Within r²SCAN, HfTe4 (P4/mcc) is found to have a shear elastic modulus of 24 GPa and an E-modulus of 56 GPa.

orthorhombic Sc3O2F5 (Pnma, No. 62) (at a temperature of 600 K) was studied in r²SCAN, where its cutoff frequency for 50% of the phonon heat transport equals 95 cm⁻¹ and its cutoff frequency for 90% of the phonon heat transport equals 298 cm⁻¹.

tetragonal TiHfNiAu (P4mm, No. 99) was studied in r²SCAN, where its ΔEf equals -0.4 eV/atom.

Within r²SCAN, tetragonal Mn5Co4Ru (P4/mmm, No. 123) (remark: metallic, and in good metals electrons carry most of the heat) is found to have a Pugh's ratio B/G of 1.78, a longitudinal sound velocity vL of 6.40 km/s, a transverse sound velocity of 3.63 km/s, a mean sound speed of 4.03 km/s, a θ_Debye of 526 K and a κ_min of 1.5 W/(m K).

Within r2SCAN and r2SCAN+rVV10, orthorhombic C6H4Cu2N2S2 (Ama2, No. 40) (remark: signs depend on the cell's orientation) is found to have an ionic contribution to the electro-optic coefficient r13 of 0.60 pm/V, an ionic contribution to the electro-optic coefficient r51 of -0.47 pm/V, an ionic contribution to the electro-optic coefficient r33 of -1.24 pm/V, an ionic contribution to the electro-optic coefficient r23 of -0.10 pm/V and an ionic contribution to the electro-optic coefficient r42 of -0.14 pm/V.

Within r2SCAN+rVV10, the (1 1 1) face of orthorhombic YGaH2 (Cmcm, No. 63) is found to have a surface energy σ of 1.1 J/m2.

hexagonal K2PbO3 (P6_3/mcm, No. 193) was studied in r2SCAN + SOC, where its valence-band spin splitting Δv equals 0.00 meV, its valence-band spin-splitting coefficient α equals 0.00 eV Å, its conduction-band spin splitting Δc equals 0.00 meV and its SOC-induced spin-splitting parameter α (conduction band) equals 0.00 eV Å.

Within r²SCAN, hexagonal HfMoP (P-62m, No. 189) is found to have a plasma energy ħω_p of 2.6 eV, an rms electron speed at EF of 0.35 ×10⁶ m/s, a total DOS at the Fermi level (both spins) of 0.33 per eV per atom, an EPC constant λ of 0.27, an electron–phonon transport coupling constant λtr of 0.28 and an energy below which phonons contribute 50% of the transport coupling constant λtr of 22 meV.

rhombohedral H4GeNCl3 (R3, No. 146) was studied in r2SCAN+rVV10, where its onset of the high-absorption region (α ≥ 10/μm) equals 3.023 eV, its reflectance at 589 nm equals 12.10 %, its n(589 nm) equals 2.067, its optical constant k at λ = 589 nm equals 0.000, its n(193 nm) equals 1.871 and its optical constant k at λ = 193 nm equals 0.591.

Within r2SCAN+rVV10, LiSrSb (Pnma) is found to have a ΔE(VB1–VB2) of 0.08 eV.

Within r²SCAN, tetragonal Sr2ScPt3Ge4 (P-4m2, No. 115) is found to have a ΔEf of -0.9 eV/atom.

Within r²SCAN, tetragonal Sc2PdGe2 (P4/mbm, No. 127) is found to have a magnitude of e²qQ/h at the Pd site of 63.7 MHz, a highest-frequency Pd NQR line of 19.1 MHz, a main component Vzz of the EFG tensor at Ge of -10.8 ×10²¹ V/m², a η of the EFG at Ge of 0.44, a magnitude of e²qQ/h at the Ge site of 51.3 MHz and a highest-frequency Ge NQR line of 8.41 MHz.